r²SCAN+D3(BJ) predicts that delafossite AgAlO2 [R-3m] has a cell volume (hexagonal axes) of 130.5 Å³ and a number of formula units Z of 3.